r2SCAN+rVV10 gives CaO (calcium oxide) a unit cell volume (Z = 4) of 110.2 Å³.
DFT (r2SCAN) predicts that Al<sub>2</sub>AuPd<sub>2</sub> [P4/mbm] has a unit cell volume of 151.6 Å³ and a number of formula units Z of 2.
DFT-PBEsol gives AuRbSeTe<sub>2</sub> [C2/c] a unit cell volume of 661.7 Å³ and a number of atoms in the cell of 20.
HISS predicts that Fe2Rh [Fd-3m] (remark: doubtful) has a unit cell volume of 317.2 Å³ and a number of atoms in the cell of 24.
PW91 predicts that ScHgC2 [P4/nmm] has a unit cell volume (Z = 2) of 134.3 Å³ and a volume per atom of 16.79 Å³.
MACE-MPA-0 (a learned potential that was trained on PBE), at its own relaxed structure and not DFT's gives alpha-yttrium trialuminide a unit cell volume (Z = 2) of 156.1 Å³.
DFT-PBE gives HfGeO4 [P2/c] a unit cell volume (Z = 2) of 149.8 Å³.
DFT (r2SCAN) gives Au<sub>2</sub>PdCa<sub>4</sub> [R-3m] a unit cell volume (hexagonal axes) of 546.6 Å³ and a number of formula units Z of 3.